Calculated properties

- Ca3NbO6 (calcium niobium oxide) in P21/c, no. 14: DFT-r2SCAN (remark: In frozen waves, with the same functional and other k-points, the mode nearest to the one at 319i cm⁻¹ lies at 286i, so that frequency is doubtful; In frozen waves, with the same functional and other k-points, the mode nearest to the one at 130i cm⁻¹ lies at 113i, so that frequency is doubtful) bulk modulus 117 GPa